Simulation summary

Ba2Pt2Ge (space group Fdd2) by DFT-PBE -> volume of the unit cell (40 atoms) 1062 Å³, volume per atom 26.55 Å³
TiPtCuAl (space group No. 216) by DFT (r2SCAN) -> unit cell volume (Z = 4) 228.6 Å³
ScGeO2N (space group No. 12) by hybrid DFT (HSE06) -> cell volume V (Z = 4) 240.8 Å³
La2B4O8BrCl (space group No. 1) by PBEsol+D3 -> unit cell volume (16 atoms) 211.9 Å³
BiTe2 (space group No. 12) by r2SCAN+rVV10 -> unit-cell volume 846.7 Å³, number of formula units Z 8
CdHgV2O6 (space group P1) by DFT-PBEsol -> volume of the unit cell 181.2 Å³, number of formula units Z 1
CaF2 (space group Fm-3m) by DFT (LDA) -> volume of the conventional unit cell (Z = 4) 151.0 Å³, volume per atom 12.59 Å³
Sc6In2O (space group No. 225) by DFT-PBEsol -> volume of the conventional unit cell 699.9 Å³, number of formula units Z 4, volume per atom 19.44 Å³
KCoF4 (space group No. 36) by DFT (r2SCAN) -> cell volume 343.4 Å³, number of atoms in the cell 24, volume per atom 14.31 Å³
NaCo2O4 (space group No. 12) by r2SCAN+U -> unit-cell volume (Z = 4) 301.0 Å³
VO(OH) (space group Pc) by r2SCAN+U -> volume of the unit cell (8 atoms) 66.48 Å³
TaRuAl (space group No. 189) by DFT-PBEsol -> unit cell volume (9 atoms) 137.6 Å³